DFT results

* monoclinic Ba2GaSbO (#11): HSE06 + spin-orbit coupling Seebeck coefficient S of the undoped material at 300 K -324 μV/K, Seebeck coefficient S of the undoped material at 600 K -183 μV/K, Seebeck coefficient S of the undoped material at 900 K -131 μV/K
* orthorhombic Y2Pd2Ga (#71): DFT (r2SCAN) 4p-projected electron count per Ga site in the occupied bands 2.5, normalized first moment of the occupied Ga 4p projected density of states about E_F -2.39 eV